Calculated properties

Al3 In1 Sb4 in P$\bar{4}$3m, H interstitial | r²SCAN+rVV10 with HSE06 band edges | transition level above valence band (+1/-1) 0.54 eV | transition level below conduction band (+1/-1) 0.96 eV
Ga12 Y3 Zn1 in P4/mmm | r2SCAN | field gradient Vzz (Zn) 0.64 ×10²¹ V/m² | field gradient's asymmetry (Zn) 0.00 | quadrupole coupling size (Zn) 1.89 MHz | highest NQR line (Zn) 0.568 MHz
P2 Se6 Tb1 Tl1 in P2$_{1}$ | r²SCAN+rVV10 | rms displacement at 298 K (Tl, a) 0.169 Å | rms displacement at 298 K (Tl, b) 0.165 Å | rms displacement at 298 K (Tl, c) 0.160 Å | rms displacement at 298 K (Tb, a) 0.107 Å | rms displacement at 298 K (Tb, b) 0.101 Å | rms displacement at 298 K (Tb, c) 0.113 Å
F6 Hf1 In2 in P$\bar{3}$m1 | r²SCAN+rVV10 | nearest neighbours (Hf–F) 2.00 Å | nearest neighbours (In–F) 2.29 Å
Cr3 Mo1 Ti2 in R$\bar{3}$m | HSE06 | calculated band gap 0.00 eV
Al3 Cl4 In1 O4 in Fmm2 | rVV10 | shear modulus (Hill average) 29.36 GPa | Young's modulus (Hill average) 73.27 GPa | highest zone-centre vibration of the computed cell 765.2 cm⁻¹ | energy of mixing from InOCl and AlOCl in the Pmmn structure 36.05 meV/atom | Poisson's ratio (Hill average) 0.248
samarium in Fm$\bar{3}$m | r2SCAN | states at the Fermi level per eV per atom of its element (Sm 5d) 1.16
Ta8Mo in I4/mmm | r2SCAN | interband ε2 (3 eV) 17 | interband ε2 (5 eV) 14
Mo1 P1 Rh1 in Pnma | PBEsol | volume 13.3 Å³/atom
N3 Sc2 Ta1 in Pnma | r2SCAN (remark: metallic, and in good metals electrons carry most of the heat) | bulk over shear modulus 1.40 | longitudinal sound speed 8.03 km/s | transverse sound speed 4.86 km/s | mean sound speed 5.37 km/s | Debye temperature 721 K | minimum lattice thermal conductivity 2.0 W/(m K)
K1 O8 Rb3 Tc2 in P$\bar{3}$m1 | r2SCAN | electron mass (in the ab plane) 3.6 m_e | electron mass (along c) 7.5 m_e
(10$\bar{1}$0)-oriented Ba2 Ca1 Te3 surface in P$\bar{3}$m1, outermost layer Te (out of BaTe), subsurface Ba (out of BaTe) and CaTe | r²SCAN+rVV10 | filled surface states above valence top 0.99 eV | tensile surface stress averaged over directions -0.4 N/m
Br1 Sc1 Se1 in Pmmn | HSE06 | calculated least direct gap 2.41 eV
CdI2-type hafnium ditelluride | r²SCAN+D3(BJ) | formation energy -0.99 eV/atom
Li1 Na1 O3 Ru1 in C2/m, Ru-99 Moessbauer spectrometry | r2SCAN | isomer shift against Ru metal (Ru) -0.27 mm/s | quadrupole coupling (Ru) 0.67 mm/s | field gradient Vzz (Ru) 8.66 ×10²¹ V/m² | field gradient's asymmetry (Ru) 0.00
LaFeGa5 in P4/mmm | MACE-MPA-0 (machine-learned potential) (remark: not the ground state) | lowest optical phonon at the zone centre (negative if imaginary) 22.65 cm⁻¹
O16 Sn3 V4 in P$\bar{1}$ | r2SCAN | net magnetic moment 0.00 μB/atom
Ir2 La1 Ta2 in Fmmm | optB88-vdW | calculated band gap 0.00 eV
Co3 Pd4 Sc3 Sn4 Zr1 in R3m | r2SCAN (remark: the magnetic order is undecided) | largest atomic moment 1.73 μB | magnetisation 0.00 T | size of the spin polarisation at Fermi level 0.00 % | lead of parallel spins over the best other order -6 meV per magnetic atom
O12 W1 Y6 in R$\bar{3}$ | r²SCAN+rVV10 | largest acousto-optic figure of merit for longitudinal sound 0.61 10⁻¹⁵ s³/kg | largest Brillouin figure n⁷p²/ρv 54.5 10⁻⁹ m² s/kg | change of the mean refractive index with pressure 1.33 10⁻³ per GPa | largest stress-optic coefficient 5.36 per TPa
TaPt3 in P21/m | r2SCAN | colour CIELAB (L*) 77 | colour CIELAB (a*) 1 | colour CIELAB (b*) -2 | colour CIELAB (C*) 3
TlSbO2 in C2/c, at 300 K | r²SCAN+rVV10 | lattice thermal conductivity within one 100 nm grain (a) 2.0 W/(m K) | lattice thermal conductivity within one 100 nm grain (b) 0.67 W/(m K) | lattice thermal conductivity within one 100 nm grain (c) 2.7 W/(m K)
Al1 Sc3 Si2 in Immm | r²SCAN+D3(BJ)-ATM | volume 18.5 Å³/atom
Ba3 O9 Sc4 in R$\bar{3}$m, negative charge carriers (e⁻) | HSE06+SOC | Seebeck coefficient at 900 K (doping 1e+18 per cm³) -781 μV/K | Seebeck coefficient at 900 K (doping 1e+19 per cm³) -582 μV/K | Seebeck coefficient at 900 K (doping 1e+20 per cm³) -384 μV/K | Seebeck coefficient at 900 K (doping 1e+21 per cm³) -184 μV/K